First-principles data

[r2SCAN] monoclinic Y-Cu-Au-Sn compound Y2CuAuSn2 in Pm, No. 6: electronic DOS at the Fermi energy = 0.094 per eV per atom
[r2SCAN] tetragonal Zr4PdAs (zirconium palladium arsenide) in P4/mcc, No. 124: electronic DOS at the Fermi energy = 0.83 per eV per atom